Na2MgGeO4 in Pc, #7 was studied in hybrid DFT (HSE06), where its total magnetic moment equals 0.00 μB per formula unit.
Ni34Zn12N11 in Amm2, #38 was studied in DFT (r2SCAN), where its net magnetisation per formula unit equals 0.00 μB.
Within r²SCAN+rVV10, Sc2CS in P63/mmc, #194 is found to have a net magnetic moment of 0.00 μB per formula unit.
Bi2Fe2Co2O9 in P21/c, #14 was studied in DFT (r2SCAN), where its magnetic moment per formula unit equals 0.00 μB.
Ba4Sr4PbFe4Hf2O16Br6 in Pmna, #53 was studied in r²SCAN+U, where its total spin moment equals 0.00 μB/formula unit.
Ba3SrMg3 in Cmmm, #65 was studied in DFT (r2SCAN), where its net magnetisation per formula unit equals 0.00 μB.
Within DFT (r2SCAN), NaY(CO3)2 in I222, #23 is found to have a net moment per formula unit of 0.00 μB.
BaIrO3 in Pm-3m, #221 was studied in DFT (LDA), where its net magnetisation per formula unit equals 0.00 μB.
monoclinic NiP2 was studied in DFT (r2SCAN), where its total magnetization equals 0.00 μB per formula unit.
YNiC in P42/mmc, #131 was studied in DFT (r2SCAN), where its magnetic moment equals 0.00 μB/formula unit.
Within r²SCAN+rVV10, PIBr4 in R-3m is found to have a magnetic moment of 0.00 μB/formula unit.
Within DFT (r2SCAN), Zr2Be2Pb in P4/mbm, #127 is found to have a total spin moment of 0.00 μB per formula unit.
TlPuSe2 in R-3m, #166 was studied in r²SCAN+rVV10, where its net moment equals 0.00 μB/formula unit.
B2SeS2 in P1, #1 was studied in r²SCAN+rVV10, where its total spin moment per formula unit equals 0.00 μB.
Ca3InAs3 in Cm, #8 was studied in BEEF-vdW, where its net magnetisation per formula unit equals 0.00 μB.
Within DFT (PBEsol), CoTiF6 in Fm-3m, #225 (remark: another spin order may be lower) is found to have a magnetic moment of 3.00 μB/formula unit.
Within DFT (r2SCAN), GaAsO3 in P63mc, #186 is found to have a total magnetic moment of 0.00 μB/formula unit.
Within DFT (PBE), Be15Nb6Ni8 in Fm-3m, #225 is found to have a magnetic moment of 0.00 μB per formula unit.
Within DFT (r2SCAN), Ni2Fe2N in P4/mmm is found to have a magnetic moment of 6.62 μB per formula unit.
Within DFT (r2SCAN), LiCa4GaAs4 in P21, #4 is found to have a total magnetic moment per formula unit of 0.00 μB.
Within DFT (r2SCAN), Rb2GaTa3O10 in Cm, #8 is found to have a magnetic moment of 0.00 μB per formula unit.
Within r²SCAN+rVV10, VBr3 in P63/mcm, #193 is found to have a magnetic moment of 0.00 μB per formula unit.
Within r²SCAN+rVV10, Li2MgGa4Se8 in P-4, #81 is found to have a net moment per formula unit of 0.00 μB.
Within DFT (LDA), TaMnPtRh in I-4m2, #119 is found to have a total magnetic moment of 0.00 μB/formula unit.
Ca2Ni9Ga in Cmmm was studied in DFT (r2SCAN) (remark: the magnetic order is undecided), where its net moment equals 3.23 μB/formula unit.
Within DFT (r2SCAN), BaPrNiO4 in P4/nmm, #129 (remark: 4f moments left out; the magnetic order is undecided) is found to have a magnetic moment of 1.00 μB/formula unit.
CsBiCl6 in R-3, #148 was studied in r²SCAN+rVV10, where its total spin moment per formula unit equals 0.00 μB.
Within r²SCANh, L12 FePt3 in Pm-3m is found to have a total magnetic moment of 5.2 μB/formula unit.
CoBi2O4 in P42/mbc was studied in PBE+U, where its total spin moment equals 0.00 μB per formula unit.
ReIr3 in P63/mmc, #194 was studied in DFT (PBE), where its magnetic moment per formula unit equals 0.00 μB.
Within DFT (r2SCAN), Rb2NiVF6 in Fm-3m, #225 is found to have a total spin moment per formula unit of 5.0 μB.
Within DFT (r2SCAN), MnCu4Au in F-43m, #216 is found to have a net magnetisation per formula unit of 0.00 μB.